When orthorhombic MgPd$_{2}$Ga (Cmcm) is calculated with r2SCAN meta-GGA, the resistivity times mean free path along worst axis is 9.66 ×10⁻¹⁶ Ω m².

When Fm-3m TiC(100) on C2/c Y2MoO6(110) is calculated with r2SCAN+rVV10 (remark: this method failed a lab check: work of separation), the work of separation is 0.771 J/m².

When UI₃Cl (C2/m) is calculated with r2SCAN+rVV10, the band centre from the valence band top (filled shells, Cl 3p) is -3.02 eV.

We ran r2SCAN+rVV10 on rhombohedral RbLaO$_{2}$ (10$\bar{1}$4) on a cubic Si (100) substrate and found that its shortest distance across is 1.69 Å.

We ran r2SCAN+rVV10 on monoclinic C$_{14}$H$_{12}$CuN$_{8}$S$_{2}$ (C2/c) and found that its field gradient Vzz (Cu) is -11.5 ×10²¹ V/m², its field gradient's asymmetry (Cu) is 0.16, its quadrupole coupling size (Cu) is 61.2 MHz, its highest NQR line (Cu) is 30.7 MHz, its field gradient Vzz (S) is 20.8 ×10²¹ V/m² and its field gradient's asymmetry (S) is 0.09.

We ran r2SCAN with hybrid band edges on an a-Er$_{0.9}$Si$_{0.1}$O$_{1.13}$N$_{0.28}$/GaN stack (remark: a learned potential made the glass; 4f levels left out) and found that its hole barrier is -0.693 eV.

We ran r2SCAN+rVV10 on P42/mnm IrO2(100) on P-1 CaGe2O5(100) and found that its shortest distance across is 1.86 Å and its interface dipole is 0.956 eV.

We ran HSE06 hybrid DFT on MnGa2Al6 (P-62m) (+2% uniaxial strain along [0001]) (remark: doubtful) and found that its density of states within about 0.2 eV of the Fermi level is 0.272 states/eV per atom.

When monoclinic KWO(P$_{2}$O$_{7}$) (P2$_{1}$/c) is calculated with r2SCAN+U, the hole mass (along a) is 2.1 m_e.

When Al vacancy in Al8SbAs7 (F-43m) (site 16e at 0.13 0.13 0.13) is calculated with r2SCAN with HSE06 band edges (remark: further charges may be stable), the zero phonon line (hole capture at charge 0) is 1.04 eV, the mean phonon energy (hole capture at charge 0) is 13 meV and the emission width at 300 K (hole capture at charge 0) is 0.26 eV.

When KFeAlH6 (P312) is calculated with r2SCAN meta-GGA, the mean Bader charge (K) is 0.83 e, the mean Bader charge (Fe) is 0.42 e, the mean Bader charge (Al) is 2.36 e and the mean Bader charge (H) is -0.60 e.

When hexagonal Fe$_{5}$Si (P$\bar{6}$2m) (-0.5% biaxial strain in the (0001) plane) is calculated with DFT (PBEsol), the lattice constant a is 4.202 Å, the lattice constant c is 3.980 Å, the density is 8.384 g/cm³, the mean distance to the nearest neighbour is 2.420 Å, the shortest distance from Si to its first shell of neighbours is 2.426 Å and the longest distance from Si to its first shell of neighbours is 2.429 Å.